Calculated properties

Q: What does r²SCAN give for GaAlO3 (space group R32)?
A: The electron density-of-states effective mass is 0.34 m0, the effective density of states in the conduction band at 300 K is 5e+18 cm⁻³, the CB1–CB2 separation is 3.50 eV, the valence-band hole effective mass is 2.7 m0, the valence band DOS mass is 8.0 m0 and the valence band effective density of states N<sub>v</sub> at 300 K is 5.7e+20 cm⁻³.

Task: estimate the r²SCAN result for triclinic YSc<sub>3</sub>Hf (space group P-1).
Answer: 45 component of the elastic stiffness tensor in Voigt notation 0.7 GPa, 46 component of the elastic stiffness tensor in Voigt notation 0.4 GPa and 56 component of the elastic stiffness tensor in Voigt notation -3.3 GPa